Calculated properties

r2SCAN+rVV10 predicts that TlF (Cmcm, no. 63) has a volume of the conventional unit cell (Z = 4) of 173.2 Å³ and a volume per atom of 21.65 Å³.
MS0 gives LiAu2 (Fd-3m, no. 227) a volume of the conventional unit cell of 440.0 Å³ and a number of atoms in the cell of 24.
PET-OMat-S (machine-learned potential) predicts that CdSnSTe (R3m, no. 160) has a volume of the conventional unit cell (hexagonal axes) of 390.4 Å³, a number of atoms in the cell of 12 and a volume per atom of 32.53 Å³.
PBE+D3 gives rock-salt LaN (Fm-3m, no. 225) a volume of the conventional unit cell (8 atoms) of 146.3 Å³ and a volume per atom of 18.29 Å³.
DFT-r2SCAN gives Lu2ScO2 (I4/mmm, no. 139) a volume of the conventional unit cell of 217.7 Å³ and a number of atoms in the cell of 10.
DFT-r2SCAN gives Fe7Ge4 (Cmcm, no. 63) a volume of the conventional unit cell (Z = 4) of 566.7 Å³.
MACE-MPA-0 (machine-learned potential) predicts that MoCu5 (P-62m) has a volume of the conventional unit cell of 75.90 Å³ and a number of formula units Z of 1.
GFN1-xTB (tight binding) gives In2GaAlN4 (Ama2, no. 40) a volume of the conventional unit cell (32 atoms) of 471.6 Å³.
PET-OMAD-S (machine-learned potential) gives Si5C3 (R3m) a volume of the conventional unit cell (hexagonal axes, 24 atoms) of 295.7 Å³.
DFT-HSE06 gives Mg4PdZn2 (R-3m, no. 166) a volume of the conventional unit cell (hexagonal axes) of 395.4 Å³ and a number of formula units Z of 3.
r2SCAN+D4 gives MgCu2SiS4 (Pmn21) a volume of the conventional unit cell of 294.6 Å³, a number of formula units Z of 2 and a volume per atom of 18.41 Å³.
PET-OMat-S (machine-learned potential) gives Ba2SnVO6 (P4/mmm, no. 123) a volume of the conventional unit cell (Z = 1) of 137.8 Å³.